Calculations on holes in platinum(IV) fluoride (Fdd2) with HSE06 + spin-orbit coupling (remark: The holes are so heavy that they may hop rather than move in bands, which the calculation assumes) yield a highest power factor over relaxation time (300 K) of 7.0 ×10¹⁰ W/(m K² s), a highest power factor over relaxation time (600 K) of 8.0 ×10¹⁰ W/(m K² s) and a highest power factor over relaxation time (900 K) of 8.4 ×10¹⁰ W/(m K² s).
Calculations on electrons in Hg3AsS4Cl (P63mc) with r2SCAN + spin-orbit coupling yield a highest power factor over relaxation time (300 K) of 4.9 ×10¹⁰ W/(m K² s), a highest power factor over relaxation time (600 K) of 11 ×10¹⁰ W/(m K² s) and a highest power factor over relaxation time (900 K) of 16 ×10¹⁰ W/(m K² s).